Formula	Space group	Case	expt.	Theory	Remark	Result
rhombohedral Mo3Mn2C	R3	double counting: fixed, bands: r2scan, kelvin: 600	-	r2SCAN+DMFT at 600 K with a fixed double counting	-	magnetic-ion character at the poorer band edge in DMFT, set to 0 if gapless or if a wide band determines the gap 0.00 %
tetragonal Y5AgCu2	I4/mcm	-	-	HSE	-	electronic density of states near the Fermi level (within about 0.4 eV) 0.937 states/eV per atom
tetragonal PrCoGe3 (100)	I4mm	film 4.2 angstroms in thickness	-	GGA-PBEsol	doubtful	electronic density of states near the Fermi level (within about 0.2 eV) 1.807 states/eV per atom; degree of spin polarisation around E_F 66.99 %; highest spin magnetic moment among all atomic sites 2.072 Bohr magnetons
trigonal Ba2Cd2O2SeS	P3m1	-	-	r2SCAN+rVV10	-	Ba 5p PDOS per atom integrated over occupied states 5.9; occupied Ba 5p band center relative to the valence band maximum -10.82 eV; Cd 4d PDOS per atom integrated over occupied states 10; occupied Cd 4d band center relative to the valence band maximum -7.35 eV; O 2p PDOS per atom integrated over occupied states 5.4; occupied O 2p band center relative to the valence band maximum -1.09 eV
orthorhombic ordered Sr0.25Ca0.75Te	Cmmm	-	-	r2SCAN+rVV10	-	vibrational contribution to the free energy at 50 K 21 meV atom⁻¹; vibrational contribution to the free energy at 100 K 15 meV atom⁻¹; vibrational contribution to the free energy at 200 K -11 meV atom⁻¹; vibrational contribution to the free energy at 298 K -48 meV atom⁻¹; vibrational contribution to the free energy at 600 K -208 meV atom⁻¹; vibrational contribution to the free energy at 1000 K -479 meV atom⁻¹
hexagonal NaLaGa4	P-6m2	-	-	r²SCAN	-	enthalpy of formation -0.5 eV per atom
tetragonal Sr2TeH2	I4/mmm	-	-	r2SCAN-L	-	calculated band gap 1.9 eV
rhombohedral Ti2WRh9	R3m	-	-	r²SCAN	-	maximum ρλ over the transport axes 13.4 ×10⁻¹⁶ Ω m²
AgZnGaTe3	Cm	-	-	r2SCAN+rVV10	-	V/N 30 Å^3/atom
Cu5SeS4	P-3m1	-	-	r2SCAN+rVV10	-	density 5.05 g cm⁻³; decomposition energy (negative if stable) 17 meV atom⁻¹; cohesive energy 3.82 eV per atom; density of states at the Fermi energy 0.61 per eV per atom
tetragonal Lu2NbVCo8	P-4m2	superlattice period 1 + 1	-	GGA-PBEsol	doubtful	highest spin magnetic moment among all atomic sites 0.825 Bohr magnetons
In2O3	Pbca	(001) surface, ending in O over In and O, from the bulk band edges	In2O3 (Ia-3): surface ionisation energy 8.15 eV	r²SCAN	-	surface ionisation energy 6.4 eV
hexagonal YScPt4Ga2	P-6m2	-	-	r²SCAN	-	D(E_F) with spin-orbit interaction 0.51 per eV per atom
cristobalite-type germanium dioxide	P41212	-	-	HSE	-	hole effective mass m_h* harmonically averaged over directions 2.844 m0
CsRbAu2Hg2	P-3m1	-	-	r²SCAN	-	electronic DOS at the Fermi energy 0.26 per eV per atom
trigonal TlFeOsO6	P312	-	-	r2SCAN+U	-	average Bader volume of Tl 16.4 Å^3; average Bader volume of Fe 7.4 Å^3; average Bader volume of Os 9.9 Å^3; average Bader volume of O 12.5 Å^3
Tl2VBr5Cl	I4mm	-	-	r2SCAN + spin-orbit coupling	-	V orbital magnetic moment (spin quantization axis along c) 0.036 Bohr magnetons; orbital magnetic moment of vanadium with spins along [110] -0.046 Bohr magnetons
tetragonal cesium tetrabromomanganate(II)	I4/mmm	-	-	MACE-MPA-0 (machine-learned potential)	not the ground state	lowest optical phonon frequency at Γ (imaginary shown as negative) 23.34 cm-1
I4/mcm TiSb2(110) on Pm-3m NiAl(110)	-	-	-	r2SCAN+rVV10	-	W_sep 2.07 J/m^2; smallest cross-interface atomic separation 2.40 Å; ΔΦ (TiSb2 relative to NiAl) -0.293 eV
Tl3Bi2MnTe6	C2/m	-	-	r2SCAN+rVV10	-	site-projected magnetic moment of Mn 4.32 Bohr magnetons
orthorhombic BaLaAgSe2S	Cmcm	evaluated at temperature T = 300 K	-	r2SCAN+rVV10	-	κ_lat 2.0 W/m-K; isotopically pure lattice thermal conductivity 2.0 W/m-K; polycrystalline lattice thermal conductivity (100 nm grain size) 1.4 W/m-K; phonon thermal diffusivity 1.4 mm²/s; ρc_v 1.46 MJ/(m³ K); anharmonic phonon linewidth as a percentage of phonon frequency (weighted by heat capacity) 2.0
NiCu4Sn	Pmmn	-	-	HSE	-	calculated band gap 0.0 eV
triclinic H3BOF4	P-1	at 3 gigapascals	-	r2SCAN+D4	-	calculated band gap 9.2 eV
orthorhombic NiFeO(PO4)	Pnma	-	-	r2SCAN+U	-	m*_DOS (electrons) 25 m0; effective density of states in the conduction band at 300 K 3.1e+21 cm⁻³; energy separation to the next conduction band of the same spin 0.00 eV; effective hole mass 2.3 m0; hole DOS mass m_dh 5.1 m0; effective valence band density of states (300 K) 2.9e+20 cm⁻³